Computed values

At the r2SCAN+rVV10 level, trigonal MgBa₂H₆ [P-3m1] shows a conventional cell volume of 125.0 Å³ and a number of atoms in the cell of 9.
According to HSE06, orthorhombic AgPt [Fddd] has a unit cell volume (Z = 8) of 259.2 Å³.
According to PET-MAD-S 1.6 (machine-learned potential), monoclinic WSnAl₂O₈ [Cm] has a volume of the conventional unit cell (Z = 2) of 283.6 Å³.
At the r2SCAN0 level, Nb4O5 [I4/m] shows a unit cell volume of 193.9 Å³ and a number of formula units Z of 2.
At the r2SCANh+SOC level, orthorhombic ordered Cd₀.₇₅Hg₀.₂₅S [Cmmm] shows a cell volume of 328.2 Å³ and a number of atoms in the cell of 16.
According to r2SCAN+rVV10, orthorhombic GaTlO₂ [Ima2] has a conventional cell volume (Z = 4) of 246.4 Å³ and a volume per atom of 15.40 Å³.
At the OFR2 level, tetragonal Al₃Ru₂Ca [P4/mmm] shows a unit cell volume (Z = 1) of 97.35 Å³.
At the r2SCAN-L level, W3Sn [Pm-3n] shows a cell volume V of 135.1 Å³ and a number of formula units Z of 2.
At the BEEF-vdW level, trigonal ReTa₂S₄Se₂ [P3m1] (remark: doubtful: the cell isn't fully relaxed) shows a cell volume V of 192.3 Å³ and a number of atoms in the cell of 9.
According to PBEsol, tetragonal silver(II) oxide has a unit cell volume (Z = 16) of 421.1 Å³.
According to Buckingham (force field), brookite titanium dioxide [Pbca] has a unit cell volume (24 atoms) of 253.6 Å³ and a volume per atom of 10.57 Å³.
According to r2SCAN+rVV10, tetragonal HgTl₂GeS₄ [I-42m] has a unit cell volume of 393.3 Å³, a number of formula units Z of 2 and a volume per atom of 24.58 Å³.
According to r2SCAN+D3(BJ), Zr4P2Se3S [Pm] has a cell volume V (10 atoms) of 219.2 Å³.
According to r2SCAN, rhombohedral AlInPAs [R3m] has a unit-cell volume (hexagonal axes) of 582.9 Å³ and a number of formula units Z of 6.
According to HSE06, TaTiW2 [Fm-3m] has a volume of the unit cell (Z = 4) of 259.8 Å³.
At the PBE+D3(BJ) level, BaAu2 [P6/mmm] shows a unit cell volume (3 atoms) of 81.97 Å³.
According to r2SCAN, orthorhombic Pd₂Sb [Cmc2₁] has a volume of the unit cell of 422.2 Å³ and a number of formula units Z of 8.
According to PBEsol, orthorhombic NiCoMo [Pnma] has a conventional cell volume (12 atoms) of 141.6 Å³.
According to PBEsol, tetragonal ZnRuTi₄ [P4/mmm] has a unit cell volume of 91.41 Å³ and a number of atoms in the cell of 6.
At the MACE-MPA-0 (machine-learned potential) level, rutile-type ruthenium dioxide shows a unit cell volume of 65.83 Å³ and a number of formula units Z of 2.
According to r2SCAN, L12 AlCu₃ has a unit cell volume (4 atoms) of 48.28 Å³.
According to PET-MAD-S 1.6 (machine-learned potential), tetragonal Hf₂SrBaO₆ [P4/mmm] has a unit cell volume of 142.5 Å³, a number of formula units Z of 1 and a volume per atom of 14.25 Å³.
At the r2SCAN+rVV10 level, Se2Br2 [Aea2] shows a cell volume (Z = 4) of 478.6 Å³ and a volume per atom of 29.91 Å³.
At the LDA level, PbSn4S5 [C2/m] shows a cell volume V of 467.1 Å³ and a number of atoms in the cell of 20.
According to r2SCAN, NaMgBO3 [C2/c] has a cell volume V (24 atoms) of 236.2 Å³.
At the r2SCAN level, trigonal Hg₂Cd₄SeS₅ [P3m1] shows a unit cell volume of 313.8 Å³ and a number of atoms in the cell of 12.
At the r2SCAN level, monoclinic Fe₂MnCa₂O₈ [C2] shows a volume of the conventional unit cell of 301.1 Å³ and a number of formula units Z of 2.
At the r2SCAN+rVV10 level, Na2CeAcSe4 [P2/m] shows a unit cell volume of 229.7 Å³ and a number of atoms in the cell of 8.
At the r2SCAN level, rhombohedral Nb₂Sc₃Li₃C₄ [R-3m] shows a cell volume (hexagonal axes, Z = 3) of 563.8 Å³.
According to PET-OMAD-S (machine-learned potential), tetragonal Pb₂RbCsBr₆ [P4/mmm] has a unit-cell volume of 404.0 Å³ and a number of formula units Z of 1.
According to r2SCAN+D3(BJ)-ATM, SnS2 [Pna21] has a volume of the conventional unit cell of 328.6 Å³ and a number of formula units Z of 4.
According to r2SCAN, BaSrSi4O4N4 [P1] has a conventional cell volume (28 atoms) of 374.9 Å³.